Simulation summary

Formula; Space group; System; Theory; Isotropic part of the surface stress tensor (positive for tension) [N/m]
DyCoC; P42/mmc; (001) surface, ending in half a plane of Dy over CoC; r2SCAN; 0.9